DFT results

[r²SCAN] AgNi3N (Pm-3m, #221): shear modulus = 75.4 GPa, Young's modulus = 202 GPa, Poisson ratio = 0.34, density = 9.07 g/cm³, hydrostatic bulk modulus = 207 GPa, universal anisotropy index = 0.12
[r²SCAN] Ir9CoV2 (P4/mmm, #123): shear modulus = 208 GPa, Young's modulus = 515 GPa, Poisson ratio = 0.24, density = 19 g/cm³, hydrostatic bulk modulus = 333 GPa, universal anisotropy index = 0.33
[r²SCAN] Pt4ScCa3 (P4/mmm, #123): shear modulus = 30.3 GPa, Young's modulus = 81.6 GPa, Poisson ratio = 0.35, density = 9.80 g/cm³, hydrostatic bulk modulus = 88.3 GPa, universal anisotropy index = 0.85
[r²SCAN] Ti4FeRu3 (Pmmm): shear modulus = 112 GPa, Young's modulus = 285 GPa, Poisson ratio = 0.27, density = 8.11 g/cm³, hydrostatic bulk modulus = 209 GPa, universal anisotropy index = 0.39